First-principles data

PBEsol predicts that ordered Sn$_{0.375}$Si$_{0.125}$Ge$_{0.5}$ in No. 156 has a volume of the unit cell (8 atoms) of 213.3 Å³ and a volume per atom of 26.67 Å³.

MACE-MPA-0 (machine-learned potential) predicts that ScInN2 in R-3m has a conventional cell volume (hexagonal axes) of 295.6 Å³, a number of atoms in the cell of 24 and a volume per atom of 12.32 Å³.

r2SCAN predicts that BaTiO$_{2}$S in No. 123 has a unit cell volume of 80.84 Å³, a number of formula units Z of 1 and a volume per atom of 16.17 Å³.

r2SCAN gives Na2W2O7 in Pmma a unit cell volume of 550.0 Å³, a number of atoms in the cell of 44 and a volume per atom of 12.50 Å³.

SCAN gives W6IrNi in Pm-3 a conventional cell volume of 117.2 Å³ and a number of atoms in the cell of 8.

PBEsol predicts that the thallium iron sulfide TlFe$_{2}$S$_{2}$ in No. 139 has a volume of the unit cell of 167.6 Å³, a number of atoms in the cell of 10 and a volume per atom of 16.76 Å³.

r2SCAN gives In2Ga3AlSb3As3 in Cm a unit cell volume of 661.8 Å³, a number of atoms in the cell of 24 and a volume per atom of 27.58 Å³.

r²SCAN+rVV10 predicts that Mg$_{3}$Rh$_{2}$Cu intermetallic in No. 65 has a volume of the unit cell of 175.5 Å³ and a number of formula units Z of 2.

TM predicts that VS in P-6m2 has a volume of the conventional unit cell of 25.93 Å³ and a number of formula units Z of 1.

r²SCAN+rVV10 gives the lanthanum manganese telluride LaMnTe$_{4}$ in No. 129 a cell volume V (12 atoms) of 389.2 Å³.

PBE+D3(BJ) gives W$_{3}$NbS$_{4}$Te$_{4}$ in No. 6 a conventional cell volume of 258.7 Å³ and a number of formula units Z of 1.

r2SCAN gives Ga$_{5}$PBi$_{2}$Sb$_{2}$ in No. 160 a unit cell volume (hexagonal axes, Z = 3) of 848.1 Å³.

mBEEF predicts that Ta$_{2}$CoAl$_{3}$ intermetallic in No. 166 has a volume of the unit cell (hexagonal axes, Z = 3) of 256.5 Å³.

rev-vdW-DF2 predicts that Ge$_{2}$Ga$_{2}$Te$_{5}$ in No. 164 has a volume of the conventional unit cell (9 atoms) of 243.9 Å³ and a volume per atom of 27.11 Å³.

r2SCAN predicts that ZrSi$_{3}$C$_{4}$ in No. 38 has a volume of the conventional unit cell of 189.4 Å³ and a number of atoms in the cell of 16.

SCAN+rVV10 predicts that B19 TiPt in No. 51 has a cell volume of 59.83 Å³ and a number of atoms in the cell of 4.

MACE-MPA-0 (machine-learned potential) predicts that TiIr intermetallic in No. 51 has a volume of the conventional unit cell (12 atoms) of 179.8 Å³.

r²SCAN+rVV10 predicts that GaSb$_{2}$Te$_{4}$ in No. 166 has a conventional cell volume (hexagonal axes) of 636.3 Å³ and a number of atoms in the cell of 21.

PBEsol predicts that the lead zirconium oxide Pb$_{4}$Zr$_{3}$O$_{10}$ in No. 139 has a volume of the unit cell (34 atoms) of 500.3 Å³.

BEEF-vdW gives lanthanum hafnate pyrochlore a volume of the unit cell (88 atoms) of 1281 Å³.

r2SCAN predicts that Ca5Pd6Ag in Immm has a cell volume V (Z = 2) of 486.0 Å³.

r2SCAN predicts that Sc6Rh5Pt in Cmmm has a unit cell volume of 401.8 Å³ and a number of formula units Z of 2.

PET-MAD-S 1.6+D3(BJ) (machine-learned potential) predicts that In$_{2}$AsPSe$_{8}$ in No. 1 has a volume of the unit cell of 337.5 Å³, a number of formula units Z of 1 and a volume per atom of 28.12 Å³.

r2SCAN predicts that NbVO5 in P4/nmm has a unit-cell volume of 187.6 Å³ and a number of atoms in the cell of 14.